A random solid solution of V0.125Ge0.875O2 (P4_2/mnm, No. 136) was studied in r2SCAN+U, where its average nearest-neighbor distance d(V–O) equals 1.91 angstrom and its average nearest-neighbor distance d(Ge–O) equals 1.89 angstrom.

Within r²SCAN, a random solid solution of Gd2Si0.75Ge0.25O5 (P2_1/c, No. 14) is found to have an average nearest-neighbor distance d(Si–O) of 1.63 angstrom and an average nearest-neighbor distance d(Ge–O) of 1.75 angstrom.

Within r²SCAN, a random solid solution of BPAs (89.2% As) (F-43m, No. 216) is found to have an average nearest-neighbor distance d(B–P) of 1.99 angstrom and an average nearest-neighbor distance d(B–As) of 2.07 angstrom.

Within r2SCAN+rVV10, a random solid solution of Cu2Cd0.4Zn0.6GeTe4 (I-42m, No. 121) is found to have an average nearest-neighbor distance d(Cd–Te) of 2.81 angstrom and an average nearest-neighbor distance d(Zn–Te) of 2.66 angstrom.